Crystal  Symmetry  Theory  Result
HfZrSb  C2/c, #15  optPBE-vdW  unit-cell volume 544.8 Å³; number of atoms in the cell 24
WZrS$_{3}$Se  P3m1, #156  PBE+D3(BJ)  unit-cell volume 119.4 Å³; number of atoms in the cell 6
KScO$_{2}$  R-3m, #166  r2SCAN+rVV10  unit-cell volume (hexagonal axes) 162.0 Å³; number of atoms in the cell 12
Mo2CuCo5  Amm2  PBEsol  unit-cell volume (Z = 2) 180.9 Å³
PbIr$_{4}$S$_{8}$  C2, #5  r²SCAN  unit-cell volume 472.2 Å³; number of formula units Z 2
ErFe2Al  Pmma  r²SCAN  unit-cell volume 135.0 Å³; number of formula units Z 2
In$_{3}$SbSe$_{2}$  Amm2, #38  r2SCAN+rVV10  unit-cell volume (12 atoms) 415.7 Å³
PbSnHfNbO6  F-43m  PBEsol  unit-cell volume 537.9 Å³; number of formula units Z 4
CuAu-ordered AlGaN2  P-4m2  PBEsol  unit-cell volume 43.66 Å³; number of formula units Z 1; volume per atom 10.91 Å³
Ce$_{2}$ScB$_{6}$C$_{3}$  P6/mmm, #191  r²SCAN  unit-cell volume 132.1 Å³; number of formula units Z 1; volume per atom 11.01 Å³
WTiS$_{2}$Se$_{2}$  P3m1, #156  rev-vdW-DF2  unit-cell volume (Z = 1) 117.5 Å³; volume per atom 19.58 Å³
rock-salt TiC  Fm-3m  PBEsol  unit-cell volume 79.33 Å³; number of atoms in the cell 8